First-principles data

Task: estimate the r2SCAN result for AcAlWO6 in No. 163.
Answer: energy above hull (E_hull) 42 meV atom⁻¹, cohesive energy (E_coh) 6.66 eV per atom, mass density 7.37 g cm⁻³ and formation energy with SOC -3.084 eV per atom

Q: What does r2SCAN+rVV10 give for Rb2CaCd2Te4 in C2/m?
A: The energy above hull (E_hull) is 0.0 meV atom⁻¹, the cohesive energy (E_coh) is 2.97 eV per atom, the mass density is 4.90 g cm⁻³ and the formation energy with SOC is -1.128 eV per atom.

Task: estimate the r2SCAN result for CsAgTiO3 in C2/c.
Answer: energy above hull (E_hull) 44 meV atom⁻¹, cohesive energy (E_coh) 4.96 eV per atom and mass density 4.94 g cm⁻³

Q: What does r2SCAN+rVV10 give for LaAg5Te4 in No. 71?
A: The energy above hull (E_hull) is 84 meV atom⁻¹, the cohesive energy (E_coh) is 3.47 eV per atom, the mass density is 7.14 g cm⁻³ and the formation energy with SOC is -0.450 eV per atom.

Q: What does r2SCAN give for double perovskite Nd2MgTiO6 (remark: 4f levels left out)?
A: The energy above hull (E_hull) is 0.0 meV atom⁻¹ and the mass density is 6.36 g cm⁻³.

Q: What does r2SCAN give for Ba2HgZnO2Se2 in No. 156?
A: The energy above hull (E_hull) is 64 meV atom⁻¹, the cohesive energy (E_coh) is 3.86 eV per atom, the mass density is 6.21 g cm⁻³ and the formation energy with SOC is -1.775 eV per atom.

Q: What does r2SCAN+rVV10 give for Rb3PuSb2Te6 in No. 12?
A: The energy above hull (E_hull) is 3 meV atom⁻¹, the cohesive energy (E_coh) is 3.12 eV per atom, the mass density is 5.56 g cm⁻³ and the formation energy with SOC is -0.870 eV per atom.

Q: What does r2SCAN give for Ag2In2GeS6 in Cc?
A: The energy above hull (E_hull) is 0.0 meV atom⁻¹, the cohesive energy (E_coh) is 3.45 eV per atom and the mass density is 4.54 g cm⁻³.
In experiments on Ag2In2GeS6 (Cc), the density is 4.653 g/cm³ (monoclinic, calculated from X-ray cell).

Q: What does r2SCAN give for NbBO4 in I41/amd?
A: The energy above hull (E_hull) is 0.0 meV atom⁻¹, the cohesive energy (E_coh) is 6.80 eV per atom and the mass density is 5.23 g cm⁻³.
As measured, it has a density of 5.27 g/cm³ (zircon type, X-ray density).

Q: What does r2SCAN+U give for Ac2FeInO6 in No. 12?
A: The energy above hull (E_hull) is 31 meV atom⁻¹, the mass density is 8.73 g cm⁻³ and the formation energy with SOC is -2.828 eV per atom.

Task: estimate the r2SCAN result for SrNpTaO6 in No. 163.
Answer: energy above hull (E_hull) 104 meV atom⁻¹, cohesive energy (E_coh) 6.71 eV per atom, mass density 7.18 g cm⁻³ and formation energy with SOC -3.252 eV per atom

Q: What does r2SCAN+rVV10 give for C13H9NO4 in P-1?
A: The energy above hull (E_hull) is 372 meV atom⁻¹, the cohesive energy (E_coh) is 5.22 eV per atom and the mass density is 1.63 g cm⁻³.

Q: What does r2SCAN+rVV10 give for CsMg4SbP2 in No. 123?
A: The energy above hull (E_hull) is 77 meV atom⁻¹, the cohesive energy (E_coh) is 2.96 eV per atom, the mass density is 3.15 g cm⁻³ and the formation energy with SOC is -0.714 eV per atom.

Q: What does r2SCAN+rVV10 give for C6H6Cl2KNO3S in P21/c?
A: The energy above hull (E_hull) is 356 meV atom⁻¹, the cohesive energy (E_coh) is 4.46 eV per atom and the mass density is 1.91 g cm⁻³.

Q: What does r2SCAN+rVV10 give for Zr(BH4)4 in P-43m?
A: The energy above hull (E_hull) is 0.0 meV atom⁻¹, the cohesive energy (E_coh) is 3.46 eV per atom and the mass density is 1.30 g cm⁻³.
Measurements on it find a density of 1.13 g/cm³.

Q: What does r2SCAN+rVV10 give for Ba3SnI2 in No. 12?
A: The energy above hull (E_hull) is 0.0 meV atom⁻¹, the cohesive energy (E_coh) is 3.63 eV per atom, the mass density is 4.74 g cm⁻³ and the formation energy with SOC is -1.445 eV per atom.

Task: estimate the r2SCAN+rVV10 result for Cs2KNbTe4 in No. 121.
Answer: energy above hull (E_hull) 46 meV atom⁻¹, cohesive energy (E_coh) 3.39 eV per atom, mass density 4.32 g cm⁻³ and formation energy with SOC -0.974 eV per atom

Q: What does r2SCAN+U give for Pu2TeF4 in No. 166?
A: The energy above hull (E_hull) is 8 meV atom⁻¹ and the mass density is 9.54 g cm⁻³.

Task: estimate the r2SCAN+rVV10 result for Sr2NdPaS6 in No. 14 (remark: 4f levels left out).
Answer: energy above hull (E_hull) 0.0 meV atom⁻¹, mass density 4.62 g cm⁻³ and formation energy with SOC -2.218 eV per atom